With DFT-HSE06, we obtain for O6 Pb1 Sn1 Ti2 in I4mm a calculated band gap of 2.22 eV.

With DFT-HSE06, we obtain for C14H12S6 in C2/c a calculated band gap of 2.97 eV.

With DFT-r2SCAN, we obtain for Cd1 Mg1 O3 Zn1 in Pm a calculated band gap of 1.42 eV.

With r2SCAN+rVV10, we obtain for C11H9Cl2NO6 in P-1 a calculated band gap of 1.54 eV.

Calculations on Br6 Ge2 Sn1 in P-3m1 with DFT-HSE06 yield a calculated band gap of 2.59 eV.

Calculations on Au1 Cu1 Ga2 Te4 in I-4 with DFT-HSE06 yield a calculated band gap of 0.92 eV.

Calculations on K4MnMo3O12 in P-1 with DFT-HSE06 yield a calculated band gap of 3.92 eV.

With r2SCAN+U, we obtain for O8 Ti4 V1 in P1 a calculated band gap of 0.61 eV.